formula  symmetry  system  method  remark  result
BaCuFS  P4/nmm  hole-type charge carriers  HSE06 with spin–orbit coupling  -  S at carrier concentration 1e+18 cm⁻³ and T = 300 K 637 μV/K; S at carrier concentration 1e+19 cm⁻³ and T = 300 K 439 μV/K; S at carrier concentration 1e+20 cm⁻³ and T = 300 K 240 μV/K; S at carrier concentration 1e+21 cm⁻³ and T = 300 K 59 μV/K
Mg3PtO2(BO3)2  C2/m  electrons  HSE06 with spin–orbit coupling  The electrons are so heavy that they may hop rather than move in bands, which the calculation assumes  S at carrier concentration 1e+18 cm⁻³ and T = 300 K -789 μV/K; S at carrier concentration 1e+19 cm⁻³ and T = 300 K -591 μV/K; S at carrier concentration 1e+20 cm⁻³ and T = 300 K -392 μV/K; S at carrier concentration 1e+21 cm⁻³ and T = 300 K -194 μV/K
FNa3O9Si3Sn  C2/m  hole-type charge carriers  HSE06 with spin–orbit coupling  The holes are so heavy that they may hop rather than move in bands, which the calculation assumes  S at carrier concentration 1e+18 cm⁻³ and T = 300 K 697 μV/K; S at carrier concentration 1e+19 cm⁻³ and T = 300 K 498 μV/K; S at carrier concentration 1e+20 cm⁻³ and T = 300 K 301 μV/K; S at carrier concentration 1e+21 cm⁻³ and T = 300 K 104 μV/K
Ag2Mo2O7  P-1  electron transport  r²SCAN with spin–orbit coupling  -  S at carrier concentration 1e+18 cm⁻³ and T = 300 K -664 μV/K; S at carrier concentration 1e+19 cm⁻³ and T = 300 K -466 μV/K; S at carrier concentration 1e+20 cm⁻³ and T = 300 K -270 μV/K; S at carrier concentration 1e+21 cm⁻³ and T = 300 K -99 μV/K
AsIn2P  P-4m2  electron transport  HSE06 with spin–orbit coupling  -  S at carrier concentration 1e+18 cm⁻³ and T = 300 K -144 μV/K; S at carrier concentration 1e+19 cm⁻³ and T = 300 K -44 μV/K
O2Si  C2221  electron transport  r²SCAN with spin–orbit coupling  -  S at carrier concentration 1e+18 cm⁻³ and T = 300 K -417 μV/K; S at carrier concentration 1e+19 cm⁻³ and T = 300 K -225 μV/K; S at carrier concentration 1e+20 cm⁻³ and T = 300 K -75 μV/K
rhombohedral AlLaO3  -  electron transport  r²SCAN with spin–orbit coupling  -  S at carrier concentration 1e+18 cm⁻³ and T = 300 K -513 μV/K; S at carrier concentration 1e+19 cm⁻³ and T = 300 K -317 μV/K; S at carrier concentration 1e+20 cm⁻³ and T = 300 K -139 μV/K; S at carrier concentration 1e+21 cm⁻³ and T = 300 K -36 μV/K
SnAs4Te7  P-3m1  electrons  HSE06 with spin–orbit coupling  -  S at carrier concentration 1e+18 cm⁻³ and T = 300 K -173 μV/K; S at carrier concentration 1e+19 cm⁻³ and T = 300 K -108 μV/K; S at carrier concentration 1e+20 cm⁻³ and T = 300 K -67 μV/K
AlGa3O6  P-1  electron transport  r²SCAN with spin–orbit coupling  -  S at carrier concentration 1e+18 cm⁻³ and T = 300 K -341 μV/K; S at carrier concentration 1e+19 cm⁻³ and T = 300 K -158 μV/K; S at carrier concentration 1e+20 cm⁻³ and T = 300 K -44 μV/K
Sr3GaN3  P63/m  electrons  HSE06 with spin–orbit coupling  -  S at carrier concentration 1e+18 cm⁻³ and T = 300 K -320 μV/K; S at carrier concentration 1e+19 cm⁻³ and T = 300 K -141 μV/K; S at carrier concentration 1e+20 cm⁻³ and T = 300 K -38 μV/K
Ba2F6Mg  I4/mmm  electron transport  r²SCAN with spin–orbit coupling  -  S at carrier concentration 1e+18 cm⁻³ and T = 300 K -444 μV/K; S at carrier concentration 1e+19 cm⁻³ and T = 300 K -251 μV/K; S at carrier concentration 1e+20 cm⁻³ and T = 300 K -91 μV/K; S at carrier concentration 1e+21 cm⁻³ and T = 300 K -29 μV/K
HgK2O2  I4/mmm  hole-type charge carriers  r²SCAN with spin–orbit coupling  -  S at carrier concentration 1e+18 cm⁻³ and T = 300 K 670 μV/K; S at carrier concentration 1e+19 cm⁻³ and T = 300 K 472 μV/K; S at carrier concentration 1e+20 cm⁻³ and T = 300 K 277 μV/K; S at carrier concentration 1e+21 cm⁻³ and T = 300 K 109 μV/K
HfO6SbY  P-31c  electron transport  r²SCAN with spin–orbit coupling  -  S at carrier concentration 1e+18 cm⁻³ and T = 300 K -430 μV/K; S at carrier concentration 1e+19 cm⁻³ and T = 300 K -238 μV/K; S at carrier concentration 1e+20 cm⁻³ and T = 300 K -90 μV/K; S at carrier concentration 1e+21 cm⁻³ and T = 300 K -77 μV/K
scheelite GeO4Zr  -  hole-type charge carriers  HSE06 with spin–orbit coupling  -  S at carrier concentration 1e+18 cm⁻³ and T = 300 K 752 μV/K; S at carrier concentration 1e+19 cm⁻³ and T = 300 K 554 μV/K; S at carrier concentration 1e+20 cm⁻³ and T = 300 K 358 μV/K; S at carrier concentration 1e+21 cm⁻³ and T = 300 K 175 μV/K
In(NO3)3  Cc  holes  r²SCAN with spin–orbit coupling  The holes are so heavy that they may hop rather than move in bands, which the calculation assumes  S at carrier concentration 1e+18 cm⁻³ and T = 300 K 742 μV/K; S at carrier concentration 1e+19 cm⁻³ and T = 300 K 543 μV/K; S at carrier concentration 1e+20 cm⁻³ and T = 300 K 344 μV/K; S at carrier concentration 1e+21 cm⁻³ and T = 300 K 133 μV/K
Ge4SeTe3  R3m  electron transport  r²SCAN with spin–orbit coupling  The undoped crystal's own electrons and holes change the coefficient by 10 μV/K or more up to 10¹⁸ per cm³ at 300 K, up to 10¹⁹ at 600 K and up to 10²⁰ at 900 K, and the second set's often at heavier doping and lower temperature too. Those values, of which some even have their sign reversed, hang on the gap, and on giving electrons and holes the same relaxation time. r2SCAN usually makes a gap too narrow. HSE06 gives these bands a gap of 0.42 eV  S at carrier concentration 1e+18 cm⁻³ and T = 300 K -406 μV/K; S at carrier concentration 1e+19 cm⁻³ and T = 300 K -223 μV/K; S at carrier concentration 1e+20 cm⁻³ and T = 300 K -61 μV/K; S at carrier concentration 1e+21 cm⁻³ and T = 300 K -44 μV/K